Simulation summary

C<sub>12</sub>H<sub>10</sub>N<sub>6</sub> (P-1)
functional: r²SCAN+rVV10
energy spacing of the two uppermost valence bands: 0.00 eV

RbBiP2S6 (P21)
functional: r²SCAN+rVV10
energy spacing of the two uppermost valence bands: 0.00 eV